{"compound": "TeSO₄", "space_group": "Ima2", "system": "p-type conduction", "method": "r2SCAN + spin-orbit coupling", "Seebeck coefficient (1e+18 cm⁻³ doping, 600 K) [μV/K]": 779, "Seebeck coefficient (1e+19 cm⁻³ doping, 600 K) [μV/K]": 581, "Seebeck coefficient (1e+20 cm⁻³ doping, 600 K) [μV/K]": 382, "Seebeck coefficient (1e+21 cm⁻³ doping, 600 K) [μV/K]": 183}
{"compound": "WZnN₂", "space_group": "P6₃mc", "system": "p-type conduction", "method": "HSE06 + spin-orbit coupling", "Seebeck coefficient (1e+18 cm⁻³ doping, 600 K) [μV/K]": 45, "Seebeck coefficient (1e+19 cm⁻³ doping, 600 K) [μV/K]": 265, "Seebeck coefficient (1e+20 cm⁻³ doping, 600 K) [μV/K]": 119}
{"compound": "SrMgSi", "space_group": "Pnma", "system": "electrons", "method": "HSE06 + spin-orbit coupling", "Seebeck coefficient (1e+18 cm⁻³ doping, 600 K) [μV/K]": -246, "Seebeck coefficient (1e+19 cm⁻³ doping, 600 K) [μV/K]": -308, "Seebeck coefficient (1e+20 cm⁻³ doping, 600 K) [μV/K]": -163, "Seebeck coefficient (1e+21 cm⁻³ doping, 600 K) [μV/K]": -90}
{"compound": "alpha-HgI₂", "system": "p-type conduction", "method": "r2SCAN + spin-orbit coupling", "Seebeck coefficient (1e+18 cm⁻³ doping, 600 K) [μV/K]": 561, "Seebeck coefficient (1e+19 cm⁻³ doping, 600 K) [μV/K]": 366, "Seebeck coefficient (1e+20 cm⁻³ doping, 600 K) [μV/K]": 198, "Seebeck coefficient (1e+21 cm⁻³ doping, 600 K) [μV/K]": 96}
{"compound": "Sn₃GeO₈", "space_group": "Immm", "system": "p-type conduction", "method": "HSE06 + spin-orbit coupling", "Seebeck coefficient (1e+18 cm⁻³ doping, 600 K) [μV/K]": 638, "Seebeck coefficient (1e+19 cm⁻³ doping, 600 K) [μV/K]": 440, "Seebeck coefficient (1e+20 cm⁻³ doping, 600 K) [μV/K]": 248, "Seebeck coefficient (1e+21 cm⁻³ doping, 600 K) [μV/K]": 96}
{"compound": "Sn₃Se₂S₂", "space_group": "C2/m", "system": "mobile electrons", "method": "r2SCAN + spin-orbit coupling", "remark": "The undoped crystal's own electrons and holes change the coefficient by 10 μV/K or more up to 10¹⁸ per cm³ at 600 K and up to 10¹⁹ at 900 K, and the second set's often at heavier doping and lower temperature too. Those values hang on the gap, and on giving electrons and holes the same relaxation time. r2SCAN usually makes a gap too narrow. HSE06 gives these bands a gap of 0.94 eV", "Seebeck coefficient (1e+18 cm⁻³ doping, 600 K) [μV/K]": -485, "Seebeck coefficient (1e+19 cm⁻³ doping, 600 K) [μV/K]": -308, "Seebeck coefficient (1e+20 cm⁻³ doping, 600 K) [μV/K]": -130, "Seebeck coefficient (1e+21 cm⁻³ doping, 600 K) [μV/K]": -72}
{"compound": "MgCu₂SiSe₂S₂", "space_group": "C2", "system": "mobile electrons", "method": "r2SCAN + spin-orbit coupling", "Seebeck coefficient (1e+18 cm⁻³ doping, 600 K) [μV/K]": -394, "Seebeck coefficient (1e+19 cm⁻³ doping, 600 K) [μV/K]": -206, "Seebeck coefficient (1e+20 cm⁻³ doping, 600 K) [μV/K]": -81}
{"compound": "wurtzite CdTe", "system": "p-type conduction", "method": "r2SCAN + spin-orbit coupling", "remark": "The undoped crystal's own electrons and holes change the coefficient by 10 μV/K or more up to 10¹⁸ per cm³ at 900 K, and the second set's often at heavier doping and lower temperature too. Those values hang on the gap, and on giving electrons and holes the same relaxation time. r2SCAN usually makes a gap too narrow. HSE06 gives these bands a gap of 1.32 eV", "Seebeck coefficient (1e+18 cm⁻³ doping, 600 K) [μV/K]": 568, "Seebeck coefficient (1e+19 cm⁻³ doping, 600 K) [μV/K]": 372, "Seebeck coefficient (1e+20 cm⁻³ doping, 600 K) [μV/K]": 189, "Seebeck coefficient (1e+21 cm⁻³ doping, 600 K) [μV/K]": 60}
{"compound": "Cu3POSe3", "space_group": "Cm", "system": "holes", "method": "r2SCAN + spin-orbit coupling", "remark": "The undoped crystal's own electrons and holes change the coefficient by 10 μV/K or more up to 10¹⁸ per cm³ at 600 K and up to 10¹⁹ at 900 K, and the second set's often at heavier doping and lower temperature too. Those values, of which some even have their sign reversed, hang on the gap, and on giving electrons and holes the same relaxation time. r2SCAN usually makes a gap too narrow. HSE06 gives these bands a gap of 1.28 eV", "Seebeck coefficient (1e+18 cm⁻³ doping, 600 K) [μV/K]": 437, "Seebeck coefficient (1e+19 cm⁻³ doping, 600 K) [μV/K]": 356, "Seebeck coefficient (1e+20 cm⁻³ doping, 600 K) [μV/K]": 178, "Seebeck coefficient (1e+21 cm⁻³ doping, 600 K) [μV/K]": 70}
{"compound": "TiNa₂OS₂", "space_group": "P2₁/c", "system": "p-type conduction", "method": "r2SCAN + spin-orbit coupling", "Seebeck coefficient (1e+18 cm⁻³ doping, 600 K) [μV/K]": 779, "Seebeck coefficient (1e+19 cm⁻³ doping, 600 K) [μV/K]": 581, "Seebeck coefficient (1e+20 cm⁻³ doping, 600 K) [μV/K]": 383, "Seebeck coefficient (1e+21 cm⁻³ doping, 600 K) [μV/K]": 192}
{"compound": "Cd2OS", "space_group": "Cm", "system": "holes", "method": "r2SCAN + spin-orbit coupling", "remark": "The undoped crystal's own electrons and holes change the coefficient by 10 μV/K or more up to 10¹⁸ per cm³ at 600 K and up to 10¹⁹ at 900 K, and the second set's often at heavier doping and lower temperature too. Those values, of which some even have their sign reversed, hang on the gap, and on giving electrons and holes the same relaxation time. r2SCAN usually makes a gap too narrow. HSE06 gives these bands a gap of 1.19 eV", "Seebeck coefficient (1e+18 cm⁻³ doping, 600 K) [μV/K]": 506, "Seebeck coefficient (1e+19 cm⁻³ doping, 600 K) [μV/K]": 476, "Seebeck coefficient (1e+20 cm⁻³ doping, 600 K) [μV/K]": 282, "Seebeck coefficient (1e+21 cm⁻³ doping, 600 K) [μV/K]": 100}
{"compound": "NbSeCl₃", "space_group": "P2/c", "system": "mobile electrons", "method": "r2SCAN + spin-orbit coupling", "remark": "The undoped crystal's own electrons and holes change the coefficient by 10 μV/K or more up to 10¹⁹ per cm³ at 900 K, and the second set's often at heavier doping and lower temperature too. Those values hang on the gap, and on giving electrons and holes the same relaxation time. r2SCAN usually makes a gap too narrow. HSE06 gives these bands a gap of 1.81 eV", "Seebeck coefficient (1e+18 cm⁻³ doping, 600 K) [μV/K]": -684, "Seebeck coefficient (1e+19 cm⁻³ doping, 600 K) [μV/K]": -486, "Seebeck coefficient (1e+20 cm⁻³ doping, 600 K) [μV/K]": -290, "Seebeck coefficient (1e+21 cm⁻³ doping, 600 K) [μV/K]": -103}